crystal, space group, case, functional, remark, result
tetragonal OsRbF8, P4/nmm, -, r2SCAN shifted to the HSE06 gap, -, optical absorption edge at 1 μm⁻¹ (direct transitions only) 2.89 eV; calculated onset–gap separation (E_onset − E_gap) 0.01 eV; optical absorption edge at 10 μm⁻¹ (direct transitions only) 4.67 eV; direct absorption coefficient at 589 nm 0.00 per μm; ideal solar cell efficiency for a 0.5 μm thick absorber with direct absorption only 1.2 %
rutile GeO2, P42/mnm, As–Al complex (As_{Ge}–Al_{Ge}), r²SCAN, -, "complex binding energy ((Al_{Ge}-As_{Ge})^{0} formed from Al_{Ge}^{-1} + As_{Ge}^{+1}, energy cost of separating the pair) 0.45 eV"
tetragonal Ir2MnCr, P4/mmm, -, r²SCAN, -, "perceptual lightness L* 83; CIELAB a* (+ red, − green) -1; b* -4; CIELAB chroma C* 4"
CdO0.068Se0.932, P63mc, random solid solution, HSE, -, calculated band-gap energy 1.34 eV
monoclinic Re3Tl2S6, C2/c, -, r²SCAN, -, E_hull 0.0 meV/atom; cohesive energy per atom 4.68 eV atom⁻¹; ρ 7.92 g cm⁻³; energy of formation including the spin-orbit interaction -0.580 eV atom⁻¹
LiCuZn2, Immm, -, HSE, -, formation energy from the elements -0.18 eV atom⁻¹
tetragonal HfFeSbO6, P42nm, at T = 600 K, r2SCAN+U, -, lattice thermal conductivity (κ_l) along [100] 5.6 W/m·K; κ_lat (b axis) 5.6 W/m·K; lattice thermal conductivity κ_l in the c direction 5.6 W/m·K
tetragonal Au3Ca2Sr(110) slab, P4/mmm, 10.3-Å-thick slab, HISS, doubtful: it includes the strain energy of another functional's geometry, surface energy 0.56 J/m²
triclinic SrMoO6Se, P-1, -, r²SCAN, -, shear modulus G 29.5 GPa; elastic modulus 75.3 GPa; Poisson's ratio (μ) 0.28; ρ 4.59 g cm⁻³; incompressibility K 51.7 GPa; A^U 1.2
orthorhombic Cu4TiHf2Si4, Immm, -, r²SCAN, -, principal component of the electric field gradient at the hafnium site 6.88 ×10²¹ V/m²; η_Q(Hf) 0.68; absolute value of eQV_zz/h at the hafnium nucleus 561 MHz; frequency of the uppermost Hf NQR line 114 MHz; principal component of the electric field gradient at the titanium site -1.56 ×10²¹ V/m²; η_Q(Ti) 0.97
rhombohedral CaTi4P6O24, R-3, positive charge carriers (holes), HSE06 with spin–orbit coupling, "The holes are so heavy that they may hop rather than move in bands, which the calculation assumes", "S (900 K, doping 1e+18 cm⁻³) 839 uV/K; S (900 K, doping 1e+19 cm⁻³) 641 uV/K; S (900 K, doping 1e+20 cm⁻³) 442 uV/K; S (900 K, doping 1e+21 cm⁻³) 242 uV/K"
AgC2N5, P21/c, -, r²SCAN, -, electron band mass 9.70 m_0
BaTaO2N, P4mm, -, r2SCAN with spin–orbit coupling, -, spin splitting ΔE_VB 62 meV; spin splitting of the conduction band 0.00 meV; k-linear conduction-band spin-splitting coefficient 0.14 eV Å
K2TeS3, P21/c, -, r2SCAN+rVV10, -, E_hull 0.0 meV/atom; cohesive energy per atom 3.15 eV atom⁻¹; ρ 2.71 g cm⁻³; energy of formation including the spin-orbit interaction -0.880 eV atom⁻¹
cubic Hf6CoBr15, Im-3m, -, r2SCAN+rVV10, -, calculated smallest same-k valence-to-conduction gap with SOC 1.35 eV
triclinic Pu3RbO9, P-1, -, r2SCAN+U, -, calculated band-gap energy 0.00 eV
tetragonal ZnYAsO, P4/nmm, missing O atom, DD-RSH-CAM, further charges may be stable, trap level E_t − E_v (+2/+1) 0.41 eV; trap depth E_c − E_t (+2/+1) 1.45 eV; trap level E_t − E_v (+1/0) 1.17 eV; trap depth E_c − E_t (+1/0) 0.69 eV
orthorhombic AlInPAs, Pmm2, "biaxial ε_∥ = +2%, (001) plane", rVV10, -, average volume per atom 25.6 A^3/atom
rhombohedral Ti2GaCuO6, R3, "biaxial ε_∥ = -1.2%, (10-10) plane", MACE-MPA-0 (machine-learned potential), -, average volume per atom 10.4 A^3/atom
trigonal TiZrSc, P-3m1, -, r²SCAN, -, bulk modulus 83 GPa
orthorhombic Sr2GeSe4, Ama2, -, r2SCAN+rVV10 and r2SCAN, -, electron Fröhlich parameter α_e 1.64; polaron binding energy E_pol (electron) 33 meV; e⁻ polaron eff. mass 0.60 m_0; effective LO phonon energy ħω_LO 20 meV
tetragonal CrTl2Cl4, I4/mmm, -, r2SCAN+U+rVV10, -, nearest-neighbour Cr–Cl distance 2.42 Å; nearest-neighbour Tl–Cl distance 3.15 Å
Pb2LaBiO6, C2/m, on the lattice of Ba2LaBiO6, SevenNet-0 (machine-learned potential), -, G_VRH 28.96 GPa; E_VRH 77.32 GPa; Poisson's ratio (Hill) 0.335; longitudinal wave velocity of the polycrystalline aggregate 3.797 km/s; polycrystalline transverse sound velocity 1.891 km/s; Debye temperature from elastic constants 242.8 K
orthorhombic CuPt2, Pnma, -, r²SCAN, -, absorption cross section per unit volume of a small sphere in water from 400 to 700 nm 15 μm²/μm³; absorption cross section per unit volume of a small sphere in water from 700 to 1350 nm 2.6 μm²/μm³
monoclinic ZrRb2Cl2F4, C2/m, -, r²SCAN, -, fluorine 2p occupation number per atom 5.6; normalized first moment of the occupied F 2p projected density of states about the VBM -2.19 eV
tetragonal Co2YB2, I4/mmm, -, r²SCAN, -, average phonon frequency of the Y atoms 152 1/cm; average phonon frequency of the Co atoms 274 1/cm; average phonon frequency of the B atoms 528 1/cm
R-3m RbLaSe2(10-14) on top of Pm-3m Ca3PN(110), -, -, r2SCAN+rVV10, -, work of interfacial separation 0.49 J/m²; shortest interatomic distance across the interface 2.90 Å; interface dipole potential 0.19 eV
La2GaSi3, Pmm2, -, r²SCAN, -, first-neighbor distance r(Si–Si) 2.37 Å; nearest-neighbour Ga–Si distance 2.41 Å; nearest-neighbour La–Si distance 3.19 Å
orthorhombic CdAsP, I212121, at T = 300 K, r²SCAN, -, cubic-to-harmonic force ratio in percent at classical thermal displacements 17; four-phonon share of heat-carrying phonon scattering in per cent 8; percentage contribution of tunneling to thermal conductivity 2
YNiRh2, R-3m, -, r²SCAN, -, Y 4d projected DOS at the Fermi level (states/eV per Y atom) 0.25; Ni 3d projected DOS at the Fermi level (states/eV per Ni atom) 0.62; Rh 4d projected DOS at the Fermi level (states/eV per Rh atom) 0.65
rhombohedral AgAu2Si, R-3m, -, GGA-PBEsol, -, ρ 13.37 g cm⁻³; average nearest-neighbor distance 2.676 Å; unit-cell parameter a 2.983 Å; cell length c 25.62 Å; mean distance d_avg of the 12 nearest atoms from the Si site 2.795 Å
LaPdAlGe2, I-4m2, -, r²SCAN, -, "perceptual lightness L* 77; CIELAB a* (+ red, − green) -3; b* -1; CIELAB chroma C* 3"